* inverse trirutile Cr2WO6 (P4_2/mnm): r2SCAN+U phonon cut-off frequency ν_max 861 cm-1, DOS-weighted average phonon frequency ωav 416 cm-1, Debye characteristic temperature from the first moment of the phonon spectrum 797 K, largest gap in the phonon spectrum 62 cm-1, vibrational zero-point energy 77.3 meV atom⁻¹, heat capacity per unit mass at constant volume and 298 K 0.416 J/(g K)
* FrTl5Br6 (C2/m): r2SCAN+rVV10 per-atom electron population of the occupied Tl(6s) states 2.0, mean energy of the filled thallium 6s states measured from the valence band edge -3.74 eV, per-atom electron population of the occupied Tl(6p) states 0.8, per-atom electron population of the occupied Br(4p) states 5.4, mean energy of the filled bromine 4p states measured from the valence band edge -1.72 eV